Computed values

* Mg6PtAg2 in P-3m1: r²SCAN cell volume (9 atoms) 167.4 Å³, volume per atom 18.60 Å³
* SrYCuSeTe2 in Cmcm: GGA-PBEsol cell volume 634.6 Å³, number of atoms in the cell 24
* TiWO5 in P4/nmm: HSE06 cell volume 195.2 Å³, number of formula units Z 2
* Ga3PAs2 in P-3m1: PET-OMat-S (machine-learned potential) cell volume (6 atoms) 112.7 Å³
* AlPO4 in F222: r²SCAN cell volume 732.0 Å³, number of atoms in the cell 48, volume per atom 15.25 Å³
* In2PSb in P-4m2: GGA-PBEsol cell volume (4 atoms) 119.2 Å³
* CaZrO3 in Cm: SevenNet-0 (machine-learned potential) cell volume 403.9 Å³, number of atoms in the cell 30, volume per atom 13.46 Å³
* Au3Cu2 in R-3m: r²SCAN cell volume (hexagonal axes) 231.8 Å³, number of formula units Z 3, volume per atom 15.45 Å³